Simulation summary

[PBEsol] YRbTe₂ [No. 166]: minimum optical phonon frequency ω_min at the Γ point (imaginary modes negative) = 66.58 1/cm, mean coefficient of linear thermal expansion at room temperature = 17.07 ppm/°C, in-plane (⊥ c) coefficient of linear thermal expansion at room temperature = 14.21 ppm/°C, linear expansion coefficient α∥c at room temperature = 22.79 ppm/°C, overall Grueneisen parameter (T = 300 K) = 1.358, Cp (300 K) = 99.80 J/(mol K)
[PBEsol] B₂AlP₂Sb [No. 156]: minimum optical phonon frequency ω_min at the Γ point (imaginary modes negative) = 91.45 1/cm, mean coefficient of linear thermal expansion at room temperature = 3.805 ppm/°C, in-plane (⊥ c) coefficient of linear thermal expansion at room temperature = 4.561 ppm/°C, linear expansion coefficient α∥c at room temperature = 2.294 ppm/°C, overall Grueneisen parameter (T = 300 K) = 0.652, Cp (300 K) = 112.56 J/(mol K)